Calculated properties

crystal & system & method & energy difference ΔE with respect to the unstrained lattice [meV atom⁻¹] & ⟨σ$_∥$⟩ (tension positive) [GPa] \\
\hline
zircon-type lutetium vanadate & biaxially strained by +2.4% in the (001) plane, cell otherwise fixed & r²SCAN & 13.78 & 6.685 \\